Computed values

| crystal | space group | case | functional | remark | result |
|---|---|---|---|---|---|
| CuS4Se4Zr4 | I-4m2 | - | GFN1-xTB (tight binding) | - | D(E) averaged from about 0.4 eV below to about 0.4 eV above EF 1.643 states/eV per atom |
| Ga5Mo | C2/c | zinc incorporated on the gallium sublattice (10-fold site), 1/30 substitution | HSE06 hybrid DFT | - | D(E) averaged from about 0.4 eV below to about 0.4 eV above EF 0.199 states/eV per atom |
| O3RuSr | R-3c | neutral oxygen vacancy, supercell of 30 atoms | r2SCAN meta-GGA | doubtful | D(E) averaged from about 0.4 eV below to about 0.4 eV above EF 0.297 states/eV per atom; spin polarization ratio near the Fermi energy -70.08 %; net spin magnetisation per cell 12 Bohr magnetons |
| Nb5Si4 | P63/mcm | - | HSE06 hybrid DFT | - | D(E) averaged from about 0.4 eV below to about 0.4 eV above EF 0.412 states/eV per atom |
| Ag2InY5 | I4/mcm | mercury incorporated on the indium sublattice, 1/4 substitution | DFT (PBEsol) | - | D(E) averaged from about 0.4 eV below to about 0.4 eV above EF 1.246 states/eV per atom |
| HfSe6Te2Zr3 | P3m1 | sulfur incorporated on the selenium sublattice (site 2 of 6), 1/24 substitution | HSE06+D3(BJ) | - | D(E) averaged from about 0.4 eV below to about 0.4 eV above EF 0.121 states/eV per atom |
| C15 LuRh2 | Fd-3m | neutral nitrogen interstitial, supercell of 24 atoms | optB88-vdW | - | D(E) averaged from about 0.4 eV below to about 0.4 eV above EF 0.731 states/eV per atom |
| CdHgS2 | P4/nmm | superlattice with a 4 + 4 repeat | MS-B86bl | - | D(E) averaged from about 0.4 eV below to about 0.4 eV above EF 0.302 states/eV per atom |